Simulation summary

crystal	space group	system	theory	surface energy [J m-2]
hexagonal WB4	P63/mmc	(10-10)-oriented surface, film 5.1 angstroms in thickness	r2SCAN	2.79